DFT results

spinel magnesium orthogermanate by PBEsol+D3(BJ) => calculated widest gap near the Fermi level 3.360 eV, calculated gap between filled and empty levels 3.360 eV [experimental value: Mg2GeO4 (spinel, Fd-3m): optical gap 5.1 eV (film, spectroscopic ellipsometry)]
Sr2Cs2PAs in P4mm, no. 99, Si_As defect, 12.5% Si by GGA-PBEsol (remark: doubtful) => calculated widest gap near the Fermi level 0.648 eV
SrMoO4 in P21/c by GGA-PBEsol => calculated widest gap near the Fermi level 4.208 eV, calculated gap between filled and empty levels 4.208 eV
NaYIn2I6 in R3, neutral I vacancy (site 1 of 2), 30-atom cell by RS-DDH => calculated widest gap near the Fermi level 1.574 eV, calculated gap between filled and empty levels 1.273 eV, net spin moment of the cell 1 μB, largest spin moment on one atom 0.140 μB
Ra2NaO6At in Fm-3m, no. 225, neutral Cu_i defect, 30-atom cell by HSE06 hybrid DFT => calculated widest gap near the Fermi level 2.634 eV, calculated gap between filled and empty levels 0.000 eV
fergusonite lutetium niobate in C2/c, no. 15, Se_O defect (3-fold site), 1 in 16 by HSE06 hybrid DFT => calculated widest gap near the Fermi level 3.413 eV, calculated gap between filled and empty levels 3.413 eV
Sc4InGa3N8 in P3m1 by mTASK => calculated widest gap near the Fermi level 2.287 eV, calculated gap between filled and empty levels 2.287 eV
stannite copper zinc germanium sulfide in I-42m, no. 121, Ag_Zn defect, 1 in 5 by HSE06 hybrid DFT => calculated widest gap near the Fermi level 1.724 eV, calculated gap between filled and empty levels 0.000 eV [experimental value: undoped Cu2ZnGeS4 (stannite, I-42m): band gap 2.25 eV (300 K, direct)]
chalcostibite copper antimony disulfide by r2SCAN meta-GGA => calculated widest gap near the Fermi level 0.972 eV, calculated gap between filled and empty levels 0.972 eV [experimental value: band gap 1.5 eV (direct, p-type)]
ZnBaCO3F2 in P63/m, no. 176, B_C defect, 25% B by evGW@r2SCAN => calculated widest gap near the Fermi level 4.874 eV, calculated gap between filled and empty levels 2.598 eV
Bi2Sb4SeTe8, neutral Se_Sb defect (site 3 of 4) in a sheet, 30-atom cell by HISS => calculated widest gap near the Fermi level 0.756 eV, largest spin moment on one atom 0.121 μB
Ge6SSeTe4 in P1, no. 1, neutral Vac_Te defect (site 1 of 4), 24-atom cell by HSE06 hybrid DFT => calculated widest gap near the Fermi level 0.563 eV, calculated gap between filled and empty levels 0.563 eV